First-principles data

Task: estimate the DFT-r2SCAN result for CePd2GeSi in I4mm.
Answer: energy above hull (E_hull) 0.0 meV per atom, E_coh 5.04 eV/atom, DOS at EF 0.60 per eV per atom, bare Sommerfeld coefficient 7.05 mJ/(mol K²) and density ρ 8.20 g/cc

Q: What does r2SCAN+rVV10 give for a-SiO2-Al2O3-B2O3 (molar ratio 72.6:24.2:3.2) (remark: a learned potential made the glass)?
A: The vibrational entropy (300 K) is 1.72 k_B per atom and the zero-point vibrational energy (ZPVE) is 101 meV per atom.